First-principles data

At the r2SCAN meta-GGA level, orthorhombic ScZr (Pmmn, #59) shows a mean Bader charge on scandium atoms of 1.00 e and a mean Bader charge on zirconium atoms of -1.00 e.